Ca4SiGeO8 (F222) | r²SCAN+D3(BJ) | unit cell volume: 748.6 Å³ | number of atoms in the cell: 56
CuTiP2 (P4/nmm) | MS2 | unit cell volume: 108.1 Å³ | number of formula units Z: 2
monoclinic K$_2$AuCuSe$_2$ (#12) | r²SCAN | unit cell volume: 374.9 Å³ | number of formula units Z: 2 | volume per atom: 31.24 Å³
tetragonal Rb$_2$ZrF$_5$ (#123) | r²SCAN+rVV10 | unit cell volume: 332.0 Å³ | number of atoms in the cell: 16 | volume per atom: 20.75 Å³
orthorhombic Ca$_2$BiSb$_2$ (#71) | r²SCAN | unit cell volume (Z = 2): 304.9 Å³ | volume per atom: 30.49 Å³
In4AlPAs4 (Imm2) | HISS | unit cell volume: 523.5 Å³ | number of atoms in the cell: 20
B2NAs (Cmm2) | PBE+D3(BJ) | unit cell volume (Z = 2): 109.8 Å³
tetragonal Cs$_2$SrCl$_4$ (#139) | r²SCAN+rVV10 | unit cell volume (14 atoms): 439.5 Å³
hexagonal Cu$_3$Ni (#194) | GGA-PBEsol | unit cell volume: 88.33 Å³ | number of atoms in the cell: 8 | volume per atom: 11.04 Å³
orthorhombic RbKAgTiOF$_5$ (#44) | SevenNet-l3i5 (machine-learned potential) | unit cell volume: 341.2 Å³ | number of formula units Z: 2 | volume per atom: 17.06 Å³
orthorhombic CsRbAgSb (#40) | r²SCAN | unit cell volume (16 atoms): 647.4 Å³
Sc2LaAl9 (R-3m) | r²SCAN | unit cell volume (hexagonal axes): 677.8 Å³ | number of atoms in the cell: 36 | volume per atom: 18.83 Å³